DFT results

CsErCdTe3 (Cmcm), self-trapped electron by r2SCAN+rVV10 (remark: no self-trapped carrier was found) => self-trapping energy E_ST 0.00 eV
P42/mnm MgF2(100) on I41/amd NbBO4(110), fit 2 by r2SCAN+rVV10 with HSE06 band edges => ΔE_v (MgF2 relative to NbBO4) -2.63 eV, ΔE_c (MgF2 relative to NbBO4) 2.69 eV